tetragonal CuO4Rh2 (I41/amd, tetragonal) by HSE06 hybrid DFT => me* (lightest direction) 1.4 m0, electron effective mass along the heaviest direction 5.0 m0, electron DOS mass mde 2.6 m0, Nc at 300 K 1e+20 per cm³, mh 3.0 m0, hole effective mass along the lightest direction 2.6 m0
Cu3V4S8 (Cm) by HSE06 hybrid DFT => me* (lightest direction) 1.9 m0, electron DOS mass mde 6.4 m0, Nc at 300 K 4e+20 per cm³